Simulation summary

Crystal; Space group; Method; Fermi-level DOS projected onto Fe 3d orbitals (per eV per Fe atom); Fermi-level DOS projected onto Co 3d orbitals (per eV per Co atom); Fermi-level DOS projected onto Ge 4s orbitals (per eV per Ge atom); Fermi-level DOS projected onto Ge 4p orbitals (per eV per Ge atom); Fermi-level DOS projected onto Si 3p orbitals (per eV per Si atom)
CoFeGeSi; P2₁, no. 4; r²SCAN; 0.61; 0.36; 0.024; 0.082; 0.072